DFT results

According to r²SCAN, As₂ClO₁₀Y₅ in C2/m, no. 12 has a hole mass (at 8° from a) of 2.4 m_e, a hole mass (at 8° from the normal to the ab plane) of 10 m_e and a hole mass (along b) of 13 m_e.
At the r2SCANh level, copper indium telluride (CuInTe₂) in I4̄2d, no. 122 shows an elastic constant C33 of 68.1 GPa, an elastic constant C44 of 30.7 GPa and an elastic constant C66 of 31.0 GPa.